Calculated properties

We ran r2SCAN on Rh5SrAs2 (Immm) and found that its hull distance is 28 meV atom⁻¹, its cohesive energy (E_coh) is 4.90 eV atom⁻¹, its electronic DOS g(E_F) is 0.51 per eV per atom, its bare electronic specific heat coefficient γ is 9.68 mJ/(mol K²) and its density ρ is 9.27 g cm⁻³.

When CuMn3 (Pmmn) (uniaxial [001] strain of -2.25%) is calculated with PBEsol+DMFT, the Sommerfeld coefficient is 22.976 mJ/(mol K²).

When Be2SeTe (I-42d) is calculated with PET-OMAD-S (machine-learned potential), the softest optical mode frequency at q = 0 (negative if unstable) is 104.3 cm-1, the orientation-averaged linear thermal expansion coefficient α_L(300 K) is 7.527 10⁻⁶/K, the thermodynamic Grüneisen parameter γ_th at 300 K is 0.879, the C_P(T = 300 K) is 81.40 J/(mol K) and the absolute entropy at 298.15 K is 98.20 J/(mol K).

When antiperovskite TlTi3C is calculated with r2SCAN+DMFT at 600 K with a fixed double counting, the relative DMFT spectral weight of the magnetic ions at the poorer gap edge (taken as 0 for no gap or a gap set by a wide band) is 0.00 % and the electronic heat capacity coefficient by DMFT is 14.25 mJ/(mol K²).

When Fe3Zr2Si (P63/mmc) is calculated with PBEsol+DMFT at 600 K with a fixed double counting, the relative DMFT spectral weight of the magnetic ions at the poorer gap edge (taken as 0 for no gap or a gap set by a wide band) is 0.00 % and the electronic heat capacity coefficient by DMFT is 96.0 mJ/(mol K²).

We ran r2SCAN+rVV10 on B27.1Si13.3O44.1N15.5 glass (remark: a learned potential made the glass) and found that its vibrational entropy at 300 K is 1.43 k_B per atom and its phonon zero-point energy is 125 meV atom⁻¹.

When alpha-quartz-type aluminum orthophosphate (AlPO4) is calculated with r2SCAN, the S_vib(50 K) is 7.2 J/(mol K), the S_vib(100 K) is 24.0 J/(mol K), the S_vib(200 K) is 58.2 J/(mol K), the S_vib(298 K) is 89.4 J/(mol K), the S_vib(600 K) is 165.6 J/(mol K) and the S_vib(1000 K) is 233.4 J/(mol K). Experiment gives AlPO4 (P3121) a standard entropy of 90.79 J/(mol K) (berlinite, single crystal, 298 K).

When SrCaCuZn (R3m) is calculated with r2SCAN+rVV10, the hull distance is 22 meV atom⁻¹, the cohesive energy (E_coh) is 2.62 eV atom⁻¹, the electronic DOS g(E_F) is 0.63 per eV per atom, the bare electronic specific heat coefficient γ is 5.96 mJ/(mol K²) and the density ρ is 3.59 g cm⁻³.

We ran r2SCAN on Ta7P16O56 (P-1) and found that its hull distance is 43 meV atom⁻¹, its cohesive energy (E_coh) is 5.89 eV atom⁻¹, its electronic DOS g(E_F) is 0.09 per eV per atom, its bare electronic specific heat coefficient γ is 17.4 mJ/(mol K²), its density ρ is 4.02 g cm⁻³ and its formation energy with SOC is -2.489 eV atom⁻¹.

When Cr2W3V2 (R-3m) is calculated with r2SCAN, the hull distance is 94 meV atom⁻¹, the cohesive energy (E_coh) is 5.72 eV atom⁻¹, the electronic DOS g(E_F) is 0.41 per eV per atom, the bare electronic specific heat coefficient γ is 6.79 mJ/(mol K²), the density ρ is 12.85 g cm⁻³ and the formation energy with SOC is 0.039 eV atom⁻¹.

When In2Co (P4/mmm) is calculated with PBEsol+DMFT, the Sommerfeld coefficient is 6.651 mJ/(mol K²).

When Al3CoLa (Pnma) is calculated with r2SCAN, the hull distance is 81 meV atom⁻¹, the cohesive energy (E_coh) is 4.35 eV atom⁻¹, the electronic DOS g(E_F) is 0.56 per eV per atom, the bare electronic specific heat coefficient γ is 6.55 mJ/(mol K²) and the density ρ is 4.99 g cm⁻³.